Computed values

La3OSc (Pm-3m, cubic) by r2SCAN+rVV10 -> total spin moment per formula unit 0.00 μB
Cs2DyLuS2Se2 (Pm, monoclinic) by r2SCAN+rVV10 (remark: 4f moments left out) -> total spin moment per formula unit 0.00 μB
BaF6FeIn (P3m1, trigonal) by r2SCAN-L (remark: another spin order may be lower) -> total spin moment per formula unit 5.00 μB
C15 Zn2Zr by B3LYP -> total spin moment per formula unit 0.97 μB
K2O7Ti3 (P21/m, monoclinic) by r²SCAN -> total spin moment per formula unit 0.00 μB
V4SiC3 (P63/mmc) by r²SCAN -> total spin moment per formula unit 0.00 μB
Heusler Co2MnSi (Fm-3m, cubic) by r²SCAN -> total spin moment per formula unit 5.00 μB
AlCaNi2 (Pmma, orthorhombic) by r2SCAN+rVV10 -> total spin moment per formula unit 0.00 μB
Ni3Ti5 (I4/mcm, tetragonal) by r²SCAN -> total spin moment per formula unit 0.00 μB
Co2NaO6V (Cm, monoclinic) by r2SCAN+U -> total spin moment per formula unit 0.00 μB
Co2Ge2PdPt (Amm2, orthorhombic) by r²SCAN -> total spin moment per formula unit 0.00 μB
C20H32Cl2MnN4O12 (P-1) by r2SCAN+rVV10 -> total spin moment per formula unit 5.00 μB
YHO (R-3m) by vdW-DF3-opt2 -> total spin moment per formula unit 0.00 μB
F6NiPt (P312, trigonal) by r2SCAN-L (remark: another spin order may be lower) -> total spin moment per formula unit 2.0 μB
Au3CsZn4 (P4/mmm, tetragonal) by r²SCAN -> total spin moment per formula unit 0.00 μB
Ru2GaAlGe (I41/amd) by r2SCAN-L -> total spin moment per formula unit 0.00 μB
Au2CTa3 (P3m1, trigonal) by r²SCAN -> total spin moment per formula unit 0.00 μB
Mg4SSe2Te (R3m, rhombohedral) by vdW-DF3-opt2 -> total spin moment per formula unit 0.00 μB
Cd2Mn3O8 (C2/m) by r²SCAN (remark: not the ground state) -> total spin moment per formula unit 9.00 μB
AuMnP (P-62m, hexagonal) by GGA-PBEsol (remark: another spin order may be lower) -> total spin moment per formula unit 3.35 μB
TlCdF3 (Pm-3m) by r²SCAN -> total spin moment per formula unit 0.00 μB
Nb2MnAu9 (P4/mmm) by HSE (remark: another spin order may be lower) -> total spin moment per formula unit 10.25 μB
Pd2Se3 (Pmmn, orthorhombic) by optB86b-vdW -> total spin moment per formula unit 0.00 μB
FeH7Sc (R3m, rhombohedral) by r²SCAN -> total spin moment per formula unit 0.00 μB